Computed values

Compound, Symmetry, Functional, Result
monoclinic Al2AsGa3P4, Cm, PET-OMat-S (machine-learned potential), conventional cell volume 428.3 Å³; number of formula units Z 2; volume per atom 21.41 Å³
HfGe2SiO8, Immm, LAK, unit cell volume 237.6 Å³; number of atoms in the cell 24
orthorhombic HfO4Sn, Pmma, vdW-DF-cx, conventional cell volume 360.0 Å³; number of formula units Z 2
rhombohedral Ga3Pd4Sn, R3, DFT-PBEsol, unit cell volume (hexagonal axes) 371.2 Å³; number of formula units Z 3; volume per atom 15.46 Å³
galena (PbS), -, DFT-PBE, volume of the unit cell 220.2 Å³; number of atoms in the cell 8
monoclinic P2Se6Sn2, P21/c, r2SCAN+rVV10, conventional cell volume (Z = 2) 516.8 Å³
hexagonal Ba2CrO6Ru, P-6m2, DFT-r2SCAN, unit cell volume 267.2 Å³; number of atoms in the cell 20
KGaC, P63/mmc, SevenNet-l3i5 (machine-learned potential), unit-cell volume 108.7 Å³; number of formula units Z 2
Ba2ZnS3, Pnma, r2SCAN+rVV10, volume of the conventional unit cell (24 atoms) 634.1 Å³
trigonal AlB5N6, P3m1, PET-OMat-S (machine-learned potential), cell volume (12 atoms) 80.55 Å³
rhombohedral GaLaTe2, R-3m, r2SCAN+rVV10, "unit cell volume (hexagonal axes, Z = 3) 406.7 Å³"
orthorhombic B2LaRu2, Fddd, DFT-r2SCAN, unit cell volume (Z = 8) 604.8 Å³
tetragonal Ca2NPSr, P4/mmm, DFT-r2SCAN, unit-cell volume (Z = 1) 113.1 Å³
triclinic CrLiNa3O4, P-1, PBE+U, cell volume V (18 atoms) 235.3 Å³; volume per atom 13.07 Å³
orthorhombic AsC2Cs, Cmcm, DFT-r2SCAN, unit cell volume (32 atoms) 768.0 Å³
cubic C3CaN6Na4, Im-3m, DFT-r2SCAN, cell volume V 372.7 Å³; number of formula units Z 2
rhombohedral HNbSTe, R3m, r2SCAN+rVV10, unit cell volume (hexagonal axes) 212.4 Å³; number of formula units Z 3; volume per atom 17.70 Å³
triclinic CuO8Ta3, P-1, DFT-r2SCAN, volume of the conventional unit cell 326.6 Å³; number of atoms in the cell 24
tetragonal BrCl4Cs2OTa, I4mm, SevenNet-l3i5 (machine-learned potential), unit cell volume 611.7 Å³; number of atoms in the cell 18
Fr6Br3Cl2, C2/m, r2SCAN+rVV10, cell volume (22 atoms) 1145 Å³; volume per atom 52.06 Å³
YMnFeO5, Pbam, r2SCAN+U, unit-cell volume 354.2 Å³; number of formula units Z 4
rhombohedral AsSb, R3m, r2SCAN0, "unit-cell volume (hexagonal axes, 6 atoms) 160.9 Å³; volume per atom 26.81 Å³"
monoclinic AgCuO3P, Pc, DFT-PBEsol, volume of the conventional unit cell (24 atoms) 353.9 Å³
tetragonal Li2MgS4Sn, I-42m, DFT-HSE06, volume of the conventional unit cell (16 atoms) 352.1 Å³; volume per atom 22.01 Å³